compound; space group; method; result
6H-SiC; -; Tersoff (force field); "unit cell volume 117.6 Å³; number of atoms in the cell 12"
HfGeO4; I4_1/a; r2SCAN; "unit cell volume 247.9 Å³; number of atoms in the cell 24"
MgZn5Se4Te2; P31m; HSE06; "conventional cell volume 307.5 Å³; number of formula units Z 1"
PrRu3B2; P6/mmm; PBE; "volume of the unit cell 82.14 Å³; number of formula units Z 1"
SrPtSi; P2_13; r2SCAN; "unit cell volume 275.9 Å³; number of formula units Z 4; volume per atom 22.99 Å³"
NiCu2Zn; P4/mmm; r2SCAN; "volume of the conventional unit cell 46.00 Å³; number of atoms in the cell 4"
YAlO3; I4/mcm; SevenNet-0+D3(BJ) (machine-learned potential); "cell volume V (20 atoms) 202.5 Å³; volume per atom 10.13 Å³"
Zn9O8(OH)F; Cm; HSE06+D3; "unit cell volume 921.6 Å³; number of formula units Z 4"